First-principles data

Crystal	Symmetry	System	Method	Remark	Result
TiV₂Al₃	Cmmm, #65	-	r²SCAN	-	shear modulus G 68.4 GPa; E 172 GPa; ν 0.25; density ρ 4.20 g/cm^3; bulk modulus under hydrostatic loading 116 GPa; A_U 3.5
hexagonal La2O3	P-3m1	La migration by the vacancy mechanism, charge: 3, path: the easiest that leads in all three directions	r2SCAN on a learned potential's paths	-	3D migration barrier 2.50 eV
Y2Ir5B2	R-3m	-	r²SCAN	-	L* 81; a* (CIELAB colour) -1; b* coordinate in CIELAB colour space 4; C* 4
LuFe₂Si₂	I4/mmm, #139	-	PBEsol+SOC	-	mean density of states in a window of roughly ±0.2 eV centred on E_F 0.974 states/eV per atom
LiY₇Cu₁₆O₃₂	P1, #1	-	HSE06	the magnetic order is undecided	total magnetic moment per atom 0.1 Bohr magnetons per atom
La2HfSe5	Pnma	-	r²SCAN	-	low-frequency dielectric constant 22
Sr2Cr2O7	C2/m	-	r2SCAN+U	-	energy above the hull (EAH) 111 meV atom⁻¹; density ρ 3.64 g/cm^3
AlInAs₂(100) [P4̄m2] [zincblende (110)]/K₂PtS₂(011) [Immm] junction	-	-	r2SCAN+rVV10	-	separation work 0.418 J m⁻²; shortest interatomic distance across the interface 2.74 angstrom; dipole-induced potential shift at the interface 2.00 eV
CaYIrO₆	P3̄1c, #163	-	r²SCAN	-	magnitude of the Ir spin magnetic moment with spin-orbit coupling 0.71 μB; spin contribution to the total magnetic moment with SOC 1.83 μB per formula unit
C₁₃H₁₇BrClNO₂	P2₁, #4	-	HSE06	-	calculated band gap 5.5 eV
CuAl₂Se₃I	Cm, #8	-	r2SCAN+rVV10 shifted to the HSE06 gap	-	long-wavelength limit of the optical refractive index n_∞ 2.38; clamped-ion dielectric permittivity ε(∞) 5.66; refractive index n (λ = 589 nm) 2.51; Δn(λ → ∞) 0.065; birefringence Δn at 589 nm 0.075; direct absorption onset at α = 1 μm⁻¹ 2.84 eV
W₆Mo	R3̄, #148	-	r²SCAN	-	L* 80; a* (CIELAB colour) -2; b* coordinate in CIELAB colour space 3; C* 3